First-principles data

When Ir<sub>2</sub>Ni<sub>2</sub>Co<sub>3</sub> (C2/m) is calculated with r2SCAN, the energy above hull is 37 meV/atom, the cohesive energy is 5.37 eV/atom, the states at Fermi level is 0.74 per eV per atom, the unenhanced Sommerfeld coefficient is 12.25 mJ/(mol K²), the density is 13.44 g/cm³ and the formation energy with spin-orbit coupling is 0.016 eV/atom.

When Au<sub>3</sub>IrLa<sub>2</sub>Ge<sub>4</sub> (P4mm) is calculated with r2SCAN, the energy above hull is 0.0 meV/atom, the cohesive energy is 4.81 eV/atom, the states at Fermi level is 0.33 per eV per atom, the unenhanced Sommerfeld coefficient is 7.8 mJ/(mol K²), the density is 10.99 g/cm³ and the formation energy with spin-orbit coupling is -0.747 eV/atom.

We ran r2SCAN on Ir<sub>9</sub>Ta<sub>2</sub>Hf (P4/mmm) and found that its energy above hull is 0.0 meV/atom, its cohesive energy is 8.00 eV/atom, its states at Fermi level is 0.40 per eV per atom, its unenhanced Sommerfeld coefficient is 11.3 mJ/(mol K²), its density is 20.98 g/cm³ and its formation energy with spin-orbit coupling is -0.792 eV/atom.

When PdNiCa (Imma) is calculated with r2SCAN, the energy above hull is 21 meV/atom, the cohesive energy is 4.04 eV/atom, the states at Fermi level is 0.65 per eV per atom, the unenhanced Sommerfeld coefficient is 4.62 mJ/(mol K²) and the density is 6.73 g/cm³.

We ran r2SCAN on Zn<sub>4</sub>WTi<sub>5</sub> (P4/mmm) and found that its energy above hull is 24 meV/atom, its cohesive energy is 3.93 eV/atom, its states at Fermi level is 0.51 per eV per atom, its unenhanced Sommerfeld coefficient is 12.1 mJ/(mol K²), its density is 7.29 g/cm³ and its formation energy with spin-orbit coupling is -0.195 eV/atom.

When GaZnPt (P4<sub>2</sub>/mmc) is calculated with r2SCAN, the energy above hull is 32 meV/atom, the cohesive energy is 3.87 eV/atom, the states at Fermi level is 0.37 per eV per atom, the unenhanced Sommerfeld coefficient is 2.58 mJ/(mol K²), the density is 10.6 g/cm³ and the formation energy with spin-orbit coupling is -0.519 eV/atom.

When ZrCe<sub>2</sub>GeN<sub>5</sub> (Cmc2<sub>1</sub>) is calculated with r2SCAN, the energy above hull is 8 meV/atom, the cohesive energy is 5.93 eV/atom, the states at Fermi level is 0.46 per eV per atom, the unenhanced Sommerfeld coefficient is 9.81 mJ/(mol K²) and the density is 7.21 g/cm³.

We ran r2SCAN on InTa<sub>2</sub>Ti<sub>4</sub> (C2/m) and found that its energy above hull is 52 meV/atom, its cohesive energy is 5.36 eV/atom, its states at Fermi level is 0.94 per eV per atom, its unenhanced Sommerfeld coefficient is 15.54 mJ/(mol K²), its density is 8.70 g/cm³ and its formation energy with spin-orbit coupling is -0.067 eV/atom.